First-principles data

crystal; space group; case; theory; remark; result; experimental value
hafnium (10-10) on a Ga3PO7 (11-20) substrate; -; -; r2SCAN+rVV10 with HSE06 band edges; this method failed a lab check: a barrier's change between two metals on one substrate; "electron injection barrier 0.532 eV; hole injection barrier 4.93 eV"; -
Mg2O4Pd; Imma, #74; -; r2SCAN with spin–orbit coupling; The undoped crystal's own electrons and holes change the coefficient by 10 μV/K or more up to 10¹⁹ per cm³ at 900 K, and the second set's often at heavier doping and lower temperature too. Those values hang on the gap, and on giving electrons and holes the same relaxation time. r2SCAN usually makes a gap too narrow. HSE06 gives these bands a gap of 2.47 eV; "600 K intrinsic carrier concentration 8.6e+15 per cm³; 900 K intrinsic carrier concentration 5.7e+17 per cm³"; -
La2Se3; P21/m, #11; -; HSE06; -; theoretical energy gap 1.40 eV; La2Se3 (I-43d): band gap = 2.3 eV
Mn9Na2O12Si; P3m1, #156; -; r2SCAN+U; -; theoretical energy gap 0.71 eV; -
Au5BiMg4; P4/mmm, #123; -; r2SCAN; -; "reflectance at 450 nm 76 %; reflectance at 550 nm 78 %; reflectance at 633 nm 79 %; reflectance at 650 nm 79 %"; -
TaWO5; C2/c; on the lattice of VWO5; HSE06; -; theoretical energy gap 0.00 eV; -
CoPt3(100) surface; I4/mmm, #139; t_film = 7.6 Å; MEAM (force field); -; surface formation energy 2.30 J/m^2; -
CI3LiN2Sr2; Fd-3m, #227; -; r2SCAN; -; theoretical direct band gap with SOC 4.48 eV; -
scandium trialuminide (100)/arsenic telluride (100) stack; -; -; r2SCAN+rVV10; -; "minimum interfacial distance 2.53 Å; interfacial dipole energy -0.749 eV"; -
glassy Ge32As13Se55; -; -; r2SCAN+rVV10; "a learned potential made the glass; this method failed its lab check; its conductivities tend to be low"; thermal conductivity (Allen-Feldman, 600 K) 0.164 W/m-K; -
niobium diselenide (0001)/magnesium phosphide (110) stack; -; -; r2SCAN+rVV10; this method failed a lab check: work of separation; separation work 0.710 J/m^2; -
Co3Ga2Ta; P-3m1, #164; -; r2SCAN; -; "spectral width of the hyperbolic region 0.00 eV; CIELAB chroma 1; lightness index L* 75.2; a* (+ red, − green) 1; CIE b* -1; lowest principal plasma energy 2.06 eV"; -
glassy Al50N50 (at.%); -; Li_{i} defect; HSE06; "this method failed its lab check in oxides; a learned potential made the glass; the carrier often lies away from the defect"; standard deviation of the (+1/0) charge transition level above the VBM across sites 0.29 eV; -
glassy Zr18.18Al18.18O63.64 (at.%); -; N_{O} defect; HSE06; "this method failed its lab check; a learned potential made the glass"; "standard deviation of the (+1/0) charge transition level above the VBM across sites 0.21 eV; standard deviation of the (0/-1) charge transition level above the VBM across sites 0.45 eV; standard deviation of the (+1/-1) charge transition level above the VBM across sites 0.26 eV"; -
Ag2Mg3Sr2; C2/m, #12; -; r2SCAN; -; resistivity–mean free path product along the worst axis 23.0 ×10⁻¹⁶ Ω m²; -
Ag2BaGeS2Se2; C2, #5; -; r2SCAN+rVV10; -; "elastic constant C44 20.9 GPa; elastic constant C55 12.7 GPa; elastic constant C66 21.2 GPa; elastic constant C15 1.8 GPa; elastic constant C25 -5.7 GPa; elastic constant C35 -2.4 GPa"; -
BBr2C9Cl5F2N2; P-1, #2; -; r2SCAN+rVV10; -; "EFG V_zz (B) -0.24 ×10²¹ V/m²; η_Q(B) 0.97; magnitude of the B quadrupole coupling constant 0.232 MHz; highest zero-field quadrupole resonance frequency of the B nuclei 0.133 MHz"; -
CHfN3Zr3; P4mm, #99; -; r2SCAN; -; "lattice parameter along the a axis 3.255 Å; lattice constant c 9.205 Å; D_calc 8.618 g/cm³; mean nearest-neighbour distance 2.275 Å; closest atom–atom distance 2.244 Å"; -
AgInS4Zn2; I-42m, #121; -; r2SCAN; -; "position of the strongest Raman peak 325 cm-1; percentage contribution of the strongest mode to the total integrated Raman intensity 33; scattering efficiency of the strongest Raman line 1000 ×10⁻⁹ per cm per sr; Raman efficiency (total) 3000 ×10⁻⁹ per cm per sr; directionally averaged high-frequency permittivity 5.99"; -
Tl4La3CeS8; R-3m; -; r2SCAN+rVV10; -; magnetic moment 0.06 Bohr magnetons per atom; -
CsErS2; P63/mmc, #194; -; r2SCAN+rVV10 and r2SCAN; -; "Fröhlich polaron constant α of conduction electrons 1.78; polaron binding energy for electrons 61 meV; effective mass of the electron polaron 0.68 m₀"; -
Ba5O2P2; Ima2, #46; V_{O} defect, Wyckoff site 4a, x = 0, y = 0, z = 0.4; r2SCAN+rVV10 with HSE06 band edges; -; "number of unpaired electrons per defect of charge +2 0.00; number of unpaired electrons per defect of charge +1 1; number of unpaired electrons per defect of charge 0 2; number of unpaired electrons per defect of charge -1 1"; -
OZn; P3m1, #156; -; r2SCAN; -; "Kurtz–Perry effective second-harmonic generation coefficient d_KP 11.9 pm/V; largest nonlinear optical coefficient d with fundamental and second harmonic polarised in the same direction 23.8 pm/V; Miller's delta 0.297 pm/V"; -
Pb3Cu8O16; P-4; -; r2SCAN; -; K_0 108 GPa; -
LaRh2SiZn; P4/nmm, #129; -; r2SCAN; -; "orbital-resolved DOS at E_F for La 5d (eV⁻¹ per La atom) 0.46; orbital-resolved DOS at E_F for La 4f (eV⁻¹ per La atom) 0.067; orbital-resolved DOS at E_F for Rh 4d (eV⁻¹ per Rh atom) 0.28; orbital-resolved DOS at E_F for Zn 3d (eV⁻¹ per Zn atom) 0.008; orbital-resolved DOS at E_F for Si 3p (eV⁻¹ per Si atom) 0.22"; -
AuHfZr; I4mm, #107; -; r2SCAN; -; "λ_dip (reflectance) 660 nm; reflectance at the dip 50 %"; -
Cu2GeTe3; Fdd2; -; r2SCAN+rVV10; -; mean atomic volume 26.4 Å3/atom; -
In7Mg2; P-31m, #162; -; r2SCAN; -; "real relative permittivity (n² − k²) at 633 nm -40; ε_2 at 633 nm 20"; -
Cs2Pa2Se6U; C2/m, #12; -; HSE06; -; theoretical single-spin-channel band gap 3.31 eV; -
CsF6HgK; P3m1, #156; -; r2SCAN shifted to the HSE06 gap; -; "theoretical blueshift of the absorption onset from the bandgap 0.05 eV; direct absorption edge (α = 10 μm⁻¹) 2.69 eV; direct optical absorption coefficient α at λ = 589 nm 0.00 per μm; photovoltaic efficiency limit of a 0.5 μm film from direct optical transitions 6.7 %"; -
CaF6FeMn; P42nm, #102; -; r2SCAN+U; -; "u_rms,∥c(F, 298 K) 0.107 Å; rms displacement of F perpendicular to c at 298 K 0.139 Å"; -
Dy3PbC; Pm-3m; -; r2SCAN; -; "5d orbital population per Dy atom (occupied states) 2.0; 6s orbital population per Pb atom (occupied states) 1.5; centre of gravity of the occupied Pb 6s states with respect to the Fermi energy -9.23 eV; 6p orbital population per Pb atom (occupied states) 3.1; centre of gravity of the occupied Pb 6p states with respect to the Fermi energy -2.55 eV; 2p orbital population per C atom (occupied states) 3.3"; -